| Compound | Method | Remark | Ideal work of separation (W_sep) [J/m2] |
|---|---|---|---|
| SrGa4(101) deposited on lanthanum indate (001) | r2SCAN+rVV10 | this method failed a lab check: work of separation | 1.27 |